First-principles data

Calculations on TiW2C2 [Immm] with DFT-HSE06 yield a volume of the unit cell of 115.8 Å³, a number of formula units Z of 2 and a volume per atom of 11.58 Å³.
Calculations on tetragonal MnZn [#123] with SevenNet-l3i5 (machine-learned potential) yield a unit cell volume of 27.18 Å³, a number of formula units Z of 1 and a volume per atom of 13.59 Å³.